Simulation summary

Crystal  Symmetry  Functional  Result
KTP-type potassium germanyl phosphate  -  DFT (r2SCAN)  unit-cell volume (64 atoms) 801.3 Å³
Mo2S7  P3, No. 143  r2SCAN+rVV10  unit-cell volume (18 atoms) 362.0 Å³
EuLu6ZrMo12O48  P1  PBE0  unit-cell volume 1387 Å³; number of atoms in the cell 68
cuprite (dicopper oxide)  -  MACE-MPA-0 (machine-learned potential)  unit-cell volume 79.05 Å³; number of formula units Z 2; volume per atom 13.17 Å³